With DFT (r2SCAN), we obtain for a neutral carbon vacancy (V_{C}) in orthorhombic KAgCO3 (Pcca, #54) (24-atom cell) (remark: doubtful: two programs disagree under PBEsol) a largest single-site spin moment (m_max) of 0.976 Bohr magnetons.
With HISS, we obtain for the (11-20) surface of MgLa2MnO6 (R-3) (5.5 Å film) (remark: doubtful: the result may have an error that comes from the set-up or the analysis) a largest single-site spin moment (m_max) of 2.639 Bohr magnetons.